Formula  Space group  Method  Result
Ca$_{2}$Sn  Pnma  DFT-r2SCAN  cell volume V (12 atoms) 382.9 Å³
ordered PtTe$_{0.25}$S$_{0.75}$Se  P3m1  DFT-PBEsol  cell volume V (12 atoms) 235.9 Å³
CdCu$_{2}$GeS$_{2}$Te$_{2}$  Fmm2  PET-OMat-S (machine-learned potential)  cell volume V 787.8 Å³; number of formula units Z 4
CaCo$_{2}$PSi  I4mm  PET-OMat-S (machine-learned potential)  cell volume V (Z = 2) 144.3 Å³
α-quartz O$_{2}$Si  -  MACE-MPA-0 (machine-learned potential)  cell volume V 120.4 Å³; number of atoms in the cell 9
Ba$_{2}$Cu$_{3}$NaS$_{5}$  C2/m  HSEsol  cell volume V (44 atoms) 911.7 Å³
CuNa$_{3}$O$_{12}$Ta$_{4}$  P$\bar{4}$m2  DFT-r2SCAN  cell volume V (Z = 2) 456.4 Å³
EuIBr  Pnma  r²SCAN+rVV10  cell volume V 383.0 Å³; number of formula units Z 4
Cl$_{3}$InMg  R$\bar{3}$  r²SCAN+rVV10  cell volume V (hexagonal axes) 821.1 Å³; number of formula units Z 6; volume per atom 27.37 Å³
fluorite-type SrCl2  Fm-3m  PET-MAD (a learned potential that was trained on r²SCAN), at its own relaxed structure and not DFT's  cell volume V (12 atoms) 341.3 Å³; volume per atom 28.44 Å³
B33 HfPt  -  PET-OMat (a learned potential that was trained on PBE), at its own relaxed structure and not DFT's  cell volume V 151.2 Å³; number of formula units Z 4; volume per atom 18.90 Å³
CsO$_{8}$RbS$_{2}$Sr  R3m  SevenNet-l3i5 (machine-learned potential)  cell volume V (hexagonal axes) 655.0 Å³; number of formula units Z 3; volume per atom 16.80 Å³